Computed values

1. Ba2LaGaSe5 [Cmc21]: HSE06 computed band gap 1.76 eV
2. CrSnGeO₆ [No. 102]: HSE06 computed band gap 2.01 eV
3. francium lithium bismuth iodide (Fr₂LiBiI₆) [No. 225]: HSE06 computed band gap 2.79 eV
4. Co₅SiB₂ [No. 140]: r2SCAN computed band gap 0.00 eV
5. indium tin selenide (In₂SnSe₅) [No. 1]: HSE06 computed band gap 1.74 eV
6. Ga(OH)₃ [No. 148]: r2SCAN computed band gap 4.92 eV
7. Y6Ga2Se9S3 [P1]: PBEsol computed band gap 1.32 eV
8. Be₂SnGeP₄ [No. 82]: HSE06 computed band gap 1.66 eV
9. HT-LiCoO₂: HSE06 computed band gap 4.23 eV
10. SnV4O12 [C2]: HSE06 computed band gap 4.24 eV
11. La4Pd3Rh [P-1], +1% biaxial strain in the (001) plane: HSE06 computed band gap 0.00 eV
12. holmium zinc nitride (Ho₃ZnN) [No. 62]: r2SCAN (remark: 4f levels left out) computed band gap 0.00 eV
13. La₂SeF₂Cl₂ [No. 166], 2D sheet, 1 layer: r2SCAN+rVV10 computed band gap 3.10 eV
14. mercury tin selenide (HgSnSe) [No. 67]: r2SCAN+rVV10 computed band gap 0.00 eV
15. intermetallic TiAu₆ [No. 139]: r2SCAN computed band gap 0.00 eV
16. barium gold silicide (BaAu₂Si₂) [No. 69]: HSEsol computed band gap 0.00 eV
17. calcium lanthanum oxide (Ca₂La₂O₅) [No. 12]: r2SCAN computed band gap 3.76 eV
18. rubidium thallium protactinium selenide (RbTl₂PaSe₄) [No. 10]: HSE06 computed band gap 1.29 eV
19. lanthanum yttrium scandium selenide (LaY₂ScSe₄) [No. 10]: r2SCAN computed band gap 0.00 eV
20. C₅₂H₃₂N₆ [No. 2], at 0.5 GPa: DD-RSH-CAM computed band gap 3.65 eV
21. sodium lead bismuth bromide (NaPb₂BiBr₈) [No. 10]: r2SCAN+rVV10 computed band gap 2.82 eV
22. NaSrLaZn3O6 [P212121]: r2SCAN computed band gap 2.87 eV
23. pyrochlore Ho₂Mn₂O₇: HSE06 (remark: 4f levels left out) computed band gap 2.77 eV
24. calcium bismuth telluride (CaBi₂Te₄) [No. 166]: HSE06 computed band gap 1.08 eV
25. 27R-SiC, -1.5% uniaxial strain along [1-100]: optB86b-vdW computed band gap 1.84 eV [experiment: unstrained SiC (α, P63mc): band gap 3.0 eV (300 K, indirect)]
26. potassium thorium selenide (K₄ThSe₄) [No. 12]: HSE06 computed band gap 2.71 eV
27. LaRu2GeN [Cmcm]: HSE06 computed band gap 0.00 eV
28. Nb [No. 166]: HSE06 computed band gap 0.00 eV [experiment: Nb (phase not stated): band gap 0 eV (a metal, no gap)]
29. BaNiF6 [R-3m]: WC computed band gap 1.44 eV
30. BiMnO(PO₄) [No. 2]: HSE06 computed band gap 4.09 eV
31. Al3NPAs [Imm2], -2% biaxial strain in the (001) plane: vdW-DF3-opt2 (remark: doubtful: the gap is so narrow that the bands may be crossed or inverted) computed band gap 0.04 eV
32. ordered Ga₀.₈Al₀.₂Sb [No. 44]: HSE06 computed band gap 0.99 eV [experiment: Ga0.8Al0.2Sb (alloy, F-43m): band gap 0.94 eV (300 K, cast ingot, p-type 8.6e17 to 2.8e18 cm-3, optical)]